Computed values

rutile TiO2 (P42/mnm, no. 136)
functional: r2SCAN+rVV10
cell volume V: 62.04 Å³
number of atoms in the cell: 6

Y3PdZn2 (P4/mmm)
functional: PBEsol
cell volume V: 128.4 Å³
number of formula units Z: 1
volume per atom: 21.41 Å³

tetragonal LaScNb2O8 (I-4, no. 82)
functional: PBEsol
cell volume V: 293.6 Å³
number of atoms in the cell: 24

Cd3Mg2ZnS4Se2 (P3m1)
functional: PBEsol
cell volume V: 291.2 Å³
number of atoms in the cell: 12

MoSiC2 (Pmn21)
functional: PBEsol
cell volume V (Z = 2): 91.47 Å³
volume per atom: 11.43 Å³

monoclinic Sn3S4Se2 (Cm, no. 8)
functional: PET-OMAD-S+D3(BJ) (machine-learned potential)
cell volume V (18 atoms): 394.3 Å³

Zr3Au4Zn2 (C2/m)
functional: r2SCAN
cell volume V (Z = 2): 320.6 Å³
volume per atom: 17.81 Å³

hexagonal Mn3Co3SiP2 (P-6, no. 174)
functional: PBE
cell volume V (9 atoms): 103.7 Å³
volume per atom: 11.52 Å³

orthorhombic Sc4O4S3 (Amm2, no. 38)
functional: r2SCAN
cell volume V: 311.3 Å³
number of formula units Z: 2

hexagonal NiMoP2 (P63/mmc, no. 194)
functional: r2SCAN+rVV10
cell volume V: 106.3 Å³
number of atoms in the cell: 8

tetragonal NaAlSe2 (I-42d, no. 122)
functional: PET-OMat-S (machine-learned potential)
cell volume V (Z = 4): 434.7 Å³
volume per atom: 27.17 Å³

WP2 (C2/m)
functional: PET-OMAD-S (machine-learned potential)
cell volume V: 173.7 Å³
number of atoms in the cell: 12

TiWRuAl3 (Amm2)
functional: HSE06
cell volume V (Z = 2): 176.4 Å³

tetragonal Zn3In (I4/mmm, no. 139)
functional: AM05
cell volume V: 131.0 Å³
number of formula units Z: 2
volume per atom: 16.38 Å³

triclinic K2Li8TaNbO10 (P1, no. 1)
functional: SevenNet-0 (machine-learned potential)
cell volume V: 250.9 Å³
number of atoms in the cell: 22

trigonal Rb3YNb2O8 (P-3m1, no. 164)
functional: r2SCAN
cell volume V (Z = 1): 262.4 Å³

monoclinic Al5As3Sb2 (Cm, no. 8)
functional: PBEsol+D3(BJ)
cell volume V: 499.0 Å³
number of formula units Z: 2

tetragonal In3N2Sb (I-4m2, no. 119)
functional: PBEsol
cell volume V (12 atoms): 248.6 Å³
volume per atom: 20.72 Å³

tetragonal AgNi2Ga (P4/mmm, no. 123)
functional: TM
cell volume V: 50.68 Å³
number of formula units Z: 1
volume per atom: 12.67 Å³

Al2Ge3 (Fmmm)
functional: HSE12s
cell volume V: 353.8 Å³
number of formula units Z: 4

δ-WN
functional: PBE
cell volume V (2 atoms): 20.64 Å³
volume per atom: 10.32 Å³

HfPt (P4/nmm)
functional: HSE06
cell volume V (4 atoms): 75.93 Å³

CaReH8 (Cm)
functional: r2SCAN
cell volume V: 169.4 Å³
number of formula units Z: 2

LiFe5As4 (C2/m)
functional: r2SCAN
cell volume V: 295.8 Å³
number of atoms in the cell: 20